Computed values

Compound, Symmetry, Case, Functional, Heat of formation [eV atom⁻¹], experimental value
greenockite (cadmium(II) sulfide), -, at the r2SCAN+rVV10 geometry, RPA, -0.8, "formation enthalpy = -35.7 kcal/mol (wurtzite, 298 K)"
Te7S2, P-3m1, -, r²SCAN+rVV10, 0.1, -
AlB₆GdNaO₁₈Sr₄Y, P1, -, r2SCAN, -3.1, -
Nb5RuGe2, P-4m2, -, PBEsol, -0.4, -